DFT results

Formula; Space group; Theory; Result
Ti2InN; C2/m; SevenNet-0 (machine-learned potential); volume of the unit cell (8 atoms) 116.6 Å³
Ga3In4BN8; P3m1; r2SCAN; "unit cell volume (Z = 1) 205.9 Å³; volume per atom 12.87 Å³"